Simulation summary

compound  symmetry  functional  remark  result
a-Al-B-Zr-O (cation ratio Al:B:Zr = 51:32:17)  -  r²SCAN+rVV10  a learned potential made the glass  mass per unit volume 3.358 g/cm^3; Young's modulus 126.307 GPa; ⟨CN_cation⟩ 4.524; average bond length 1.807 Å; formation energy E<sub>f</sub> -3.071 eV atom⁻¹
a-Si<sub>36.3</sub>La<sub>2.3</sub>O<sub>31.9</sub>N<sub>29.5</sub>  -  r²SCAN+rVV10  a learned potential made the glass  mass per unit volume 3.083 g/cm^3; Young's modulus 153.696 GPa; ⟨CN_cation⟩ 4.132; average bond length 1.764 Å; formation energy E<sub>f</sub> -2.005 eV atom⁻¹
a-Hf<sub>27.1</sub>Ba<sub>7.6</sub>Al<sub>5.2</sub>O<sub>41.5</sub>N<sub>18.7</sub>  -  r²SCAN+rVV10  a learned potential made the glass  volumetric mass density 7.91 g/cm^3
a-ITZO (In:Zn:Sn = 43:36:21)  -  r²SCAN+rVV10  a learned potential made the glass  mass per unit volume 6.568 g/cm^3; Young's modulus 116 GPa; ⟨CN_cation⟩ 5.29; average bond length 2.094 Å; formation energy E<sub>f</sub> -1.73 eV atom⁻¹
AgFNO<sub>3</sub>Rb  Pnn2  r2SCAN  -  crystal density 3.99 g/cm^3; energy above the convex hull of competing phases 28 meV/atom; cohesive energy 3.60 eV atom⁻¹
Sb<sub>2</sub>SiTi<sub>5</sub>  I4/mcm  r2SCAN  -  crystal density 6.14 g/cm^3; energy above the convex hull of competing phases -35 meV/atom; cohesive energy 4.85 eV atom⁻¹; D(E<sub>F</sub>) 0.79 per eV per atom
CoMn<sub>3</sub>  Cmcm  r2SCAN  -  crystal density 7.21 g/cm^3; energy above the convex hull of competing phases 64 meV/atom; cohesive energy 3.71 eV atom⁻¹; D(E<sub>F</sub>) 0.46 per eV per atom
Br<sub>3</sub>Ca<sub>2</sub>Cl<sub>3</sub>Li<sub>2</sub>  P1  r2SCAN  -  crystal density 2.810 g/cm^3; average nearest-neighbor distance 2.553 Å; lattice parameter a 6.821 Å; unit-cell edge length b 6.907 Å; lattice parameter c 7.389 Å; mean separation ⟨d⟩ between chlorine and its 4 closest neighbors 2.751 Å
S<sub>12</sub>Tl<sub>5</sub>Y<sub>3</sub>  C2/m  r2SCAN  -  crystal density 5.23 g/cm^3; energy above the convex hull of competing phases 65 meV/atom; cohesive energy 3.96 eV atom⁻¹
a-Al<sub>27.7</sub>Ba<sub>17.7</sub>O<sub>45.3</sub>N<sub>9.3</sub>  -  r²SCAN+rVV10  a learned potential made the glass  volumetric mass density 4.27 g/cm^3
Hf<sub>2</sub>RhTi  P4/mmm  r2SCAN  -  crystal density 11.52 g/cm^3; average nearest-neighbor distance 2.846 Å; lattice parameter a 3.257 Å; lattice parameter c 6.904 Å; mean distance between the titanium site and the 8 closest atoms 2.945 Å
monoclinic Cu₃O₂(BO₃)  P2₁/c, monoclinic  r2SCAN  -  crystal density 5.18 g/cm^3; energy above the convex hull of competing phases 24 meV/atom; cohesive energy 4.78 eV atom⁻¹